{"compound": "AlPS4 (aluminium thiophosphate)", "space_group": "I-4, No. 82", "method": "DFT-r2SCAN", "r2SCAN E_g w/o SOC [eV]": 2.76}